Computed values

sodium zinc arsenide NaZn₄As₃ (space group Amm2); r²SCAN+rVV10; conventional cell volume: 328.0 Å³; number of atoms in the cell: 16; volume per atom: 20.50 Å³
W₂I₃Cl₃ (space group P6̄2m); r²SCAN+U+rVV10; conventional cell volume: 270.2 Å³; number of formula units Z: 1; volume per atom: 33.77 Å³
francium copper sulfide FrCuS (space group Cmcm); PBEsol; conventional cell volume: 404.5 Å³; number of formula units Z: 4
La2GeSi (space group Amm2); r2SCAN; conventional cell volume: 211.8 Å³; number of formula units Z: 2